DFT results

TlF (thallium monofluoride) (I4_1/amd) by r²SCAN -> unit cell volume (Z = 8) 455.0 Å³
K3AuSn4 (Pmmn) by PET-OMat-S (machine-learned potential) -> unit cell volume (16 atoms) 601.7 Å³, volume per atom 37.61 Å³
Nb6SeS (Pm-3) by GFN1-xTB (tight binding) -> unit cell volume 150.9 Å³, number of formula units Z 1
Sc4NCl6 (Pbam) by r2SCAN+rVV10 -> unit-cell volume (Z = 2) 476.5 Å³, volume per atom 21.66 Å³
TaNb2P3 (I4/mmm) by PBEsol -> conventional cell volume 190.1 Å³, number of atoms in the cell 12, volume per atom 15.85 Å³
Cs2TiS3 (C2/m) by r2SCAN+rVV10 -> unit-cell volume 824.4 Å³, number of atoms in the cell 24
LiScS2 (R-3m) by r²SCAN -> unit cell volume (hexagonal axes, 12 atoms) 215.0 Å³
Mg2HgSTe2 (P3m1) by r²SCAN -> unit cell volume (6 atoms) 183.1 Å³
Ca2Cu2NAs (P-6m2) by r2SCAN+D3(BJ) -> unit cell volume (6 atoms) 98.34 Å³
W3Sn (Pm-3n) by AM05 -> volume of the unit cell (8 atoms) 130.1 Å³, volume per atom 16.27 Å³
RbZrF5 (P4/mmm) by HSE06 -> volume of the conventional unit cell (Z = 1) 145.0 Å³
ZrPtGe2 (P4/nmm) by MACE-MPA-0 (machine-learned potential) -> unit-cell volume (Z = 2) 141.2 Å³, volume per atom 17.65 Å³
Zr2Rh3Al (P63/mmc) by r²SCAN -> unit cell volume (12 atoms) 195.5 Å³, volume per atom 16.29 Å³
Be (beryllium) (P6_3/mmc) by r2SCAN+rVV10 -> conventional cell volume (2 atoms) 15.80 Å³
Sn2Ge3SiC2 (Pm) by PBEsol -> conventional cell volume 155.1 Å³, number of formula units Z 1
alpha-zirconium (P6_3/mmc) by optB86b-vdW -> cell volume V (2 atoms) 45.64 Å³